rhombohedral BaTiO3, uniaxial strain ∥ [0001]: +1% by MACE-MPA-0 (machine-learned potential) -> ΔE vs. the undeformed cell 0.833 meV/atom, longitudinal stress in uniaxial tension (+) or compression (−) 1.945 GPa
L12 TiPd3 in Pm-3m, -0.8% uniaxial strain along [001] by SevenNet-0 (machine-learned potential) -> ΔE vs. the undeformed cell 0.299 meV/atom, longitudinal stress in uniaxial tension (+) or compression (−) -0.784 GPa
alpha-Pt2Si, under biaxial strain of -0.5% in the (001) plane by MACE-MPA-0 (machine-learned potential) (remark: doubtful) -> ΔE vs. the undeformed cell 0.464 meV/atom, ⟨σ∥⟩ (tension positive) -0.938 GPa
aktashite (Cu6Hg3As4S12), ε = +1.5% along [0001], all other strain components zero by GGA-PBE -> ΔE vs. the undeformed cell 1.212 meV/atom, longitudinal stress in uniaxial tension (+) or compression (−) 1.349 GPa